r2SCAN meta-GGA predicts that orthorhombic Ga4PdIrY2 [Amm2, No. 38] has a V_zz at the Pd nucleus of 6.06 ×10²¹ V/m², a (V_xx − V_yy)/V_zz at the Pd site of 0.22, a Pd NQCC (absolute value) of 96.7 MHz and a highest nuclear quadrupole resonance frequency of palladium of 28.7 MHz.
r2SCAN meta-GGA predicts that rhombohedral Co3La2Ge [R-3m, No. 166] has a V_zz at the La nucleus of -2.75 ×10²¹ V/m², a (V_xx − V_yy)/V_zz at the La site of 0.00, a La NQCC (absolute value) of 13.7 MHz, a highest nuclear quadrupole resonance frequency of lanthanum of 2.93 MHz, a V_zz at the Co nucleus of -3.23 ×10²¹ V/m² and a (V_xx − V_yy)/V_zz at the Co site of 0.81.